Computed values

According to DFT-PBE, the Y-Pt-Zn compound Y$_2$PtZn (#123) has a unit cell volume (4 atoms) of 88.65 Å³.
According to DFT (r2SCAN), the Y-Pt-Sn compound Y$_2$Pt$_2$Sn (#15) has a unit cell volume of 436.8 Å³, a number of atoms in the cell of 20 and a volume per atom of 21.84 Å³.
According to DFT (r2SCAN), SrTl$_2$As$_2$ (strontium thallium arsenide) (#166) has a unit cell volume (hexagonal axes, Z = 3) of 454.2 Å³.
According to DFT (r2SCAN), Mn$_5$Rh$_4$Au$_4$Si (manganese rhodium gold silicide) (#65) has a unit cell volume of 416.4 Å³, a number of atoms in the cell of 28 and a volume per atom of 14.87 Å³.
According to PET-OMat-S (machine-learned potential), the Co-Rh-Al compound CoRhAl$_4$ (#65) has a unit cell volume (Z = 2) of 164.8 Å³.
According to DFT-PBEsol, Mo$_2$GeSi$_3$ (#38) has a unit cell volume of 163.6 Å³ and a number of formula units Z of 2.
According to r2SCAN+U, RbCuCoF7 (Pc) has a unit cell volume (20 atoms) of 270.8 Å³.
According to optB88-vdW, the Ir-Au-Sn compound IrAuSn$_4$ (#123) has a unit cell volume (Z = 1) of 144.0 Å³ and a volume per atom of 24.01 Å³.